Simulation summary

We ran Boltzmann equation in r2SCAN, with Li's mass set to 39.1 on Li$_{2}$SnSe$_{3}$ [Cc, No. 9] (temperature: 300, mass of: Li, mass: 39.1) and found that its relative coherence contribution to the lattice thermal conductivity at 300 K (BTE, r2SCAN, one element's mass changed) is 6.16 %, its four-phonon contribution to the total scattering rate of heat-carrying phonons at 300 K with one element's mass modified (BTE, r2SCAN) is 14.5 %, its mean free path Λ$_{50}$ at which the normalized cumulative κ$_{lat}$ reaches 0.5 (r²SCAN BTE, one element's mass modified, T = 300 K) is 45.3 nm, its lattice thermal conductivity along the a axis at 300 K from the Boltzmann transport equation in r2SCAN with the atomic mass of one element changed is 1.88 W m-1 K-1, its κ$_{l}$,b (300 K, BTE, r2SCAN, mass substitution on one element) is 1.73 W m-1 K-1 and its κ$_{L}$ along c at 300 K (r2SCAN BTE, mass of one atomic species changed) is 2.52 W m-1 K-1.
We ran Boltzmann equation in r2SCAN, with Mg's mass set to 65.4 on wurtz-stannite Cu$_{2}$MgSiS$_{4}$ (temperature: 300, mass of: Mg, mass: 65.4) and found that its relative coherence contribution to the lattice thermal conductivity at 300 K (BTE, r2SCAN, one element's mass changed) is 3.06 %, its four-phonon contribution to the total scattering rate of heat-carrying phonons at 300 K with one element's mass modified (BTE, r2SCAN) is 12.6 %, its mean free path Λ$_{50}$ at which the normalized cumulative κ$_{lat}$ reaches 0.5 (r²SCAN BTE, one element's mass modified, T = 300 K) is 130.9 nm, its lattice thermal conductivity along the a axis at 300 K from the Boltzmann transport equation in r2SCAN with the atomic mass of one element changed is 5.40 W m-1 K-1, its κ$_{l}$,b (300 K, BTE, r2SCAN, mass substitution on one element) is 4.55 W m-1 K-1 and its κ$_{L}$ along c at 300 K (r2SCAN BTE, mass of one atomic species changed) is 5.20 W m-1 K-1.
We ran Boltzmann equation in r2SCAN+rVV10, with Rb's mass set to 133 on RbLiZnS2 [I-4m2] (temperature: 300, grain: 50, mass of: Rb, mass: 133.0) and found that its relative coherence contribution to the lattice thermal conductivity at 300 K (BTE, r2SCAN, one element's mass changed) is 1.82 %, its four-phonon contribution to the total scattering rate of heat-carrying phonons at 300 K with one element's mass modified (BTE, r2SCAN) is 16.2 %, its mean free path Λ$_{50}$ at which the normalized cumulative κ$_{lat}$ reaches 0.5 (r²SCAN BTE, one element's mass modified, T = 300 K) is 39.4 nm, its lattice thermal conductivity along the a axis at 300 K from the Boltzmann transport equation in r2SCAN with the atomic mass of one element changed is 3.87 W m-1 K-1, its κ$_{l}$,b (300 K, BTE, r2SCAN, mass substitution on one element) is 3.87 W m-1 K-1 and its κ$_{L}$ along c at 300 K (r2SCAN BTE, mass of one atomic species changed) is 2.24 W m-1 K-1.
We ran Boltzmann equation in r2SCAN+rVV10, with Be's mass set to 70 on chalcopyrite BeSnAs2 [I-42d] (temperature: 300, mass of: Be, mass: 70.0) and found that its relative coherence contribution to the lattice thermal conductivity at 300 K (BTE, r2SCAN, one element's mass changed) is 1.08 %, its four-phonon contribution to the total scattering rate of heat-carrying phonons at 300 K with one element's mass modified (BTE, r2SCAN) is 7.0 %, its mean free path Λ$_{50}$ at which the normalized cumulative κ$_{lat}$ reaches 0.5 (r²SCAN BTE, one element's mass modified, T = 300 K) is 182.4 nm, its lattice thermal conductivity along the a axis at 300 K from the Boltzmann transport equation in r2SCAN with the atomic mass of one element changed is 21.34 W m-1 K-1, its κ$_{l}$,b (300 K, BTE, r2SCAN, mass substitution on one element) is 21.34 W m-1 K-1 and its κ$_{L}$ along c at 300 K (r2SCAN BTE, mass of one atomic species changed) is 19.76 W m-1 K-1.